orthorhombic yttrium manganese germanide (Y2Mn3Ge4) (space group Cmce, #64) by DFT (r2SCAN) → unit cell volume 661.0 Å³, number of formula units Z 4
rhombohedral ordered In0.5Ga0.5S (space group R3m, #160) by MACE-MPA-0+D3(BJ) (machine-learned potential) → unit cell volume (hexagonal axes, 12 atoms) 289.9 Å³, volume per atom 24.16 Å³
spinel V3O4 by DFT (r2SCAN) → unit cell volume (Z = 8) 596.4 Å³
tetragonal GaPSe4 (space group P-42c, #112) by r2SCAN+D3(BJ) → unit cell volume 330.9 Å³, number of atoms in the cell 12, volume per atom 27.57 Å³
Sr2CoRuO6 (space group I4/m) by DFT (r2SCAN) → unit cell volume (20 atoms) 239.0 Å³
tetragonal SiO2 (space group I41/amd, #141) by DFT (r2SCAN) → unit cell volume 2153 Å³, number of formula units Z 36, volume per atom 19.93 Å³
orthorhombic potassium thallium bromide (K2TlBr3) (space group Immm, #71) by DFT (r2SCAN) → unit cell volume (12 atoms) 438.2 Å³, volume per atom 36.52 Å³
L10 VPt by DFT (r2SCAN) → unit cell volume (2 atoms) 28.00 Å³, volume per atom 14.00 Å³
tetragonal copper nickel telluride (Cu18Ni4Te15) (space group P4mm, #99) by DFT (r2SCAN) → unit cell volume (37 atoms) 796.6 Å³
triclinic copper molybdenum oxide (CuMoO4) (space group P-1, #2) by r2SCAN+U → unit cell volume (24 atoms) 306.5 Å³, volume per atom 12.77 Å³
trigonal GeSc4STe6 (space group P-3m1, #164) by optPBE-vdW → unit cell volume 346.8 Å³, number of formula units Z 1
In3GaN4 (space group P3m1) by GFN1-xTB (tight binding) → unit cell volume (8 atoms) 129.1 Å³
PtGe2 (space group Fm-3m) by DFT (r2SCAN) → unit cell volume 217.6 Å³, number of atoms in the cell 12
B1-MoN (space group Fm-3m, #225) by DFT (r2SCAN) → unit cell volume 81.01 Å³, number of formula units Z 4
Ba2ZnP2 (space group Cmc21) by DFT (PBEsol) → unit cell volume (20 atoms) 571.9 Å³
monoclinic sodium hafnium tungsten oxide (Na3HfWO5) (space group C2/m, #12) by r2SCAN+U → unit cell volume (Z = 4) 480.0 Å³
DyCo2Ga (space group Pmma) by DFT (r2SCAN) → unit cell volume (8 atoms) 130.2 Å³
orthorhombic titanium tungsten oxide (TiWO5) (space group Pmn21, #31) by PET-OMat-S (machine-learned potential) → unit cell volume (Z = 2) 190.0 Å³
ScGaN2 (space group P4/mmm) by DFT (PBE) → unit cell volume 43.31 Å³, number of atoms in the cell 4, volume per atom 10.83 Å³
Dion–Jacobson RbNaCa2Nb4O13 by DFT (r2SCAN) → unit cell volume (21 atoms) 291.5 Å³
rhombohedral intermetallic Sc4Ag2ZnAl (space group R-3m, #166) by r2SCAN+SOC → unit cell volume (hexagonal axes) 469.9 Å³, number of formula units Z 3, volume per atom 19.58 Å³
rhombohedral CsGeCl3 (space group R3m, #160) by r2SCAN+D3 → unit cell volume (hexagonal axes) 469.9 Å³, number of atoms in the cell 15
trigonal barium indium plutonium oxide (Ba3In2PuO9) (space group P-3m1, #164) by DFT (r2SCAN) → unit cell volume 229.7 Å³, number of formula units Z 1
rhombohedral Hf3Te2Se (space group R32, #155) by DFT (LDA) → unit cell volume (hexagonal axes) 377.7 Å³, number of atoms in the cell 18, volume per atom 20.98 Å³
monoclinic magnesium silver indium silicide (MgAgInSi) (space group Cm, #8) by DFT (PBEsol) → unit cell volume 162.3 Å³, number of atoms in the cell 8
LiH3O2 (space group C2/m) by MACE-MPA-0+D3(BJ) (machine-learned potential) → unit cell volume 186.5 Å³, number of formula units Z 4
tetragonal In2GeSe (space group I-42d, #122) by DFT (r2SCAN) → unit cell volume (Z = 4) 473.6 Å³
BC8 C by GFN1-xTB (tight binding) → unit cell volume (16 atoms) 86.36 Å³
orthorhombic palladium lead antimonide (Pd7PbSb2) (space group Fmmm, #69) by r2SCAN-L → unit cell volume (40 atoms) 747.3 Å³
Ruddlesden–Popper Ba3Zr2O7 by DFT (r2SCAN) → unit cell volume 386.1 Å³, number of formula units Z 2
tetragonal LiAgScAlSe4 (space group I-4, #82) by hybrid DFT (HSE06) → unit cell volume (Z = 2) 407.8 Å³
monoclinic barium indium oxide (BaIn2O4) (space group P21/c, #14) by vdW-DF-cx → unit cell volume 826.0 Å³, number of atoms in the cell 56